Computed values

compound & space group & system & functional & volume per atom [Å³ per atom] \\
\hline
IrCa$_{2}$B & R3m & - & optB86b-vdW & 22.2 \\
Zn$_{2}$Ni$_{2}$La$_{4}$BC & I4/mmm & - & PET-OMat-S (machine-learned potential) & 21.8 \\
Mn2PdAu5 & Pbam & - & r2SCAN & 16.6 \\
Pt$_{2}$IrRh$_{5}$ & I4/mmm & - & r2SCAN & 14.2 \\
In$_{5}$MgSe$_{8}$ & F$\bar{4}$3m & - & r2SCAN+rVV10 & 26.4 \\
CuMoSi$_{2}$ & P4/nmm & - & r2SCAN & 13.3 \\
ZnBaSb$_{2}$ & P4/nmm & +2.4% biaxial strain in the (001) plane & rev-vdW-DF2 & 31.7 \\
Zn$_{3}$Au$_{4}$Ti & P4/mmm & - & AM05 & 15.6 \\